Ag2CaTe2 (Pnma) by r2SCAN+rVV10 -> magnetic moment per atom 0.00 μ_B/atom
Cd7HgTe8 (F-43m) by r2SCAN+rVV10 -> magnetic moment per atom 0.00 μ_B/atom
PdTa2S5 (Cmcm) by r2SCAN+rVV10 -> magnetic moment per atom 0.00 μ_B/atom
Np3RbCs4O12 (Immm) by r2SCAN meta-GGA -> magnetic moment per atom 0.00 μ_B/atom
Zn2Pt2Ni5 (P-1) by r2SCAN meta-GGA -> magnetic moment per atom 0.35 μ_B/atom
rutile MnF2 (P42/mnm) by MS2 (remark: in its own antiferromagnetic order) -> magnetic moment per atom 0.00 μ_B/atom
Mn3BSb (Pm-3m) by r2SCAN meta-GGA -> magnetic moment per atom 2.13 μ_B/atom
SnLi3B5O10 (P-1) by r2SCAN meta-GGA -> magnetic moment per atom 0.00 μ_B/atom